Simulation summary

When Sr3In2As4 (C2/c) is calculated with r2SCAN+rVV10, the rms displacement at 298 K (Sr, a) is 0.106 Å, the rms displacement at 298 K (Sr, b) is 0.104 Å, the rms displacement at 298 K (Sr, c) is 0.144 Å, the rms displacement at 298 K (In, a) is 0.102 Å, the rms displacement at 298 K (In, b) is 0.095 Å and the rms displacement at 298 K (In, c) is 0.106 Å. We ran DFT (r2SCAN) on AlOF (Pnma, orthorhombic) and found that its rms displacement at 298 K (F, a) is 0.086 Å, its rms displacement at 298 K (F, b) is 0.093 Å and its rms displacement at 298 K (F, c) is 0.083 Å. When HfTeO$_5$ (C2/c, monoclinic) is calculated with DFT (r2SCAN), the rms displacement at 298 K (O, a) is 0.084 Å, the rms displacement at 298 K (O, b) is 0.081 Å and the rms displacement at 298 K (O, c) is 0.088 Å. When VGaO$_3$ (Cmcm, orthorhombic) is calculated with r2SCAN+U, the rms displacement at 298 K (Ga, a) is 0.066 Å, the rms displacement at 298 K (Ga, b) is 0.056 Å, the rms displacement at 298 K (Ga, c) is 0.066 Å, the rms displacement at 298 K (V, a) is 0.056 Å, the rms displacement at 298 K (V, b) is 0.058 Å and the rms displacement at 298 K (V, c) is 0.055 Å. We ran DFT (r2SCAN) on Ca4N2S (Cmcm) and found that its rms displacement at 298 K (S, a) is 0.081 Å, its rms displacement at 298 K (S, b) is 0.093 Å and its rms displacement at 298 K (S, c) is 0.109 Å. When BaNd2NiO5 (Immm, orthorhombic) is calculated with r2SCAN+U, the rms displacement at 298 K (Ba, a) is 0.157 Å, the rms displacement at 298 K (Ba, b) is 0.101 Å, the rms displacement at 298 K (Ba, c) is 0.089 Å, the rms displacement at 298 K (Nd, a) is 0.065 Å, the rms displacement at 298 K (Nd, b) is 0.064 Å and the rms displacement at 298 K (Nd, c) is 0.061 Å. When BeSnN2 (Pna21) is calculated with DFT (r2SCAN), the rms displacement at 298 K (N, a) is 0.065 Å, the rms displacement at 298 K (N, b) is 0.064 Å and the rms displacement at 298 K (N, c) is 0.064 Å. When CrZrSnO6 (P42nm) is calculated with r2SCAN+U, the rms displacement at 298 K (O, c) is 0.070 Å and the rms displacement at 298 K (O, perpendicular to c) is 0.078 Å. When VCrS$_4$ (P-6m2, hexagonal) is calculated with r2SCAN+rVV10, the rms displacement at 298 K (Cr, c) is 0.090 Å, the rms displacement at 298 K (Cr, perpendicular to c) is 0.070 Å, the rms displacement at 298 K (V, c) is 0.098 Å, the rms displacement at 298 K (V, perpendicular to c) is 0.066 Å, the rms displacement at 298 K (S, c) is 0.092 Å and the rms displacement at 298 K (S, perpendicular to c) is 0.081 Å. We ran DFT (r2SCAN) on AgBF$_4$ (Pnma, orthorhombic) and found that its rms displacement at 298 K (F, a) is 0.174 Å, its rms displacement at 298 K (F, b) is 0.191 Å and its rms displacement at 298 K (F, c) is 0.178 Å. We ran r2SCAN+U on FeB$_2$O$_4$ (P-1, triclinic) and found that its rms displacement at 298 K (Fe, a) is 0.067 Å, its rms displacement at 298 K (Fe, b) is 0.069 Å, its rms displacement at 298 K (Fe, c) is 0.069 Å, its rms displacement at 298 K (B, a) is 0.058 Å, its rms displacement at 298 K (B, b) is 0.065 Å and its rms displacement at 298 K (B, c) is 0.065 Å. We ran DFT (r2SCAN) on RuAlSr$_4$O$_8$ (Cmmm, orthorhombic) and found that its rms displacement at 298 K (Ru, a) is 0.050 Å, its rms displacement at 298 K (Ru, b) is 0.055 Å, its rms displacement at 298 K (Ru, c) is 0.050 Å, its rms displacement at 298 K (O, a) is 0.082 Å, its rms displacement at 298 K (O, b) is 0.078 Å and its rms displacement at 298 K (O, c) is 0.082 Å. We ran DFT (r2SCAN) on Be2GeSiN4 (I-4) and found that its rms displacement at 298 K (Be, c) is 0.066 Å, its rms displacement at 298 K (Be, perpendicular to c) is 0.065 Å, its rms displacement at 298 K (Ge, c) is 0.048 Å, its rms displacement at 298 K (Ge, perpendicular to c) is 0.048 Å, its rms displacement at 298 K (Si, c) is 0.048 Å and its rms displacement at 298 K (Si, perpendicular to c) is 0.049 Å. When tetragonal Na$_3$PS$_4$ is calculated with DFT (r2SCAN), the rms displacement at 298 K (Na, c) is 0.180 Å, the rms displacement at 298 K (Na, perpendicular to c) is 0.205 Å, the rms displacement at 298 K (P, c) is 0.118 Å, the rms displacement at 298 K (P, perpendicular to c) is 0.114 Å, the rms displacement at 298 K (S, c) is 0.146 Å and the rms displacement at 298 K (S, perpendicular to c) is 0.138 Å. We ran DFT (r2SCAN) on layered double perovskite SnCuLa$_2$O$_6$ and found that its rms displacement at 298 K (Sn, a) is 0.059 Å, its rms displacement at 298 K (Sn, b) is 0.057 Å, its rms displacement at 298 K (Sn, c) is 0.060 Å, its rms displacement at 298 K (O, a) is 0.085 Å, its rms displacement at 298 K (O, b) is 0.086 Å and its rms displacement at 298 K (O, c) is 0.092 Å. When anti-K2NiF4-type K$_4$OBr$_2$ is calculated with r2SCAN+rVV10, the rms displacement at 298 K (K, c) is 0.185 Å, the rms displacement at 298 K (K, perpendicular to c) is 0.199 Å, the rms displacement at 298 K (O, c) is 0.143 Å, the rms displacement at 298 K (O, perpendicular to c) is 0.118 Å, the rms displacement at 298 K (Br, c) is 0.149 Å and the rms displacement at 298 K (Br, perpendicular to c) is 0.187 Å. When AlZnBS$_4$ (I-4, tetragonal) is calculated with DFT (r2SCAN), the rms displacement at 298 K (S, c) is 0.091 Å and the rms displacement at 298 K (S, perpendicular to c) is 0.085 Å. When Sm$_4$Si$_2$O$_7$S$_3$ (I4$_1$/amd, tetragonal) is calculated with DFT (r2SCAN), the rms displacement at 298 K (S, c) is 0.096 Å and the rms displacement at 298 K (S, perpendicular to c) is 0.106 Å. We ran r2SCAN+rVV10 on CaHI (P4/nmm, tetragonal) and found that its rms displacement at 298 K (Ca, c) is 0.133 Å, its rms displacement at 298 K (Ca, perpendicular to c) is 0.099 Å, its rms displacement at 298 K (H, c) is 0.166 Å, its rms displacement at 298 K (H, perpendicular to c) is 0.155 Å, its rms displacement at 298 K (I, c) is 0.130 Å and its rms displacement at 298 K (I, perpendicular to c) is 0.112 Å. We ran r2SCAN+rVV10 on ScKTeSe (R3m, rhombohedral) and found that its rms displacement at 298 K (Se, c) is 0.099 Å and its rms displacement at 298 K (Se, perpendicular to c) is 0.096 Å. We ran DFT (r2SCAN) on ZnZr$_3$N (Cmcm, orthorhombic) and found that its rms displacement at 298 K (N, a) is 0.066 Å, its rms displacement at 298 K (N, b) is 0.072 Å and its rms displacement at 298 K (N, c) is 0.067 Å. When AlTa$_3$C$_2$ MAX phase is calculated with DFT (r2SCAN), the rms displacement at 298 K (Ta, c) is 0.049 Å, the rms displacement at 298 K (Ta, perpendicular to c) is 0.046 Å, the rms displacement at 298 K (Al, c) is 0.057 Å, the rms displacement at 298 K (Al, perpendicular to c) is 0.085 Å, the rms displacement at 298 K (C, c) is 0.058 Å and the rms displacement at 298 K (C, perpendicular to c) is 0.056 Å. We ran r2SCAN+U on BaEr2NiO5 (Immm) and found that its rms displacement at 298 K (Ni, a) is 0.049 Å, its rms displacement at 298 K (Ni, b) is 0.086 Å, its rms displacement at 298 K (Ni, c) is 0.074 Å, its rms displacement at 298 K (O, a) is 0.085 Å, its rms displacement at 298 K (O, b) is 0.091 Å and its rms displacement at 298 K (O, c) is 0.081 Å. When Ag$_2$ThP$_2$ (P-3m1, trigonal) is calculated with DFT (r2SCAN), the rms displacement at 298 K (Th, c) is 0.079 Å, the rms displacement at 298 K (Th, perpendicular to c) is 0.070 Å, the rms displacement at 298 K (Ag, c) is 0.108 Å, the rms displacement at 298 K (Ag, perpendicular to c) is 0.114 Å, the rms displacement at 298 K (P, c) is 0.081 Å and the rms displacement at 298 K (P, perpendicular to c) is 0.080 Å.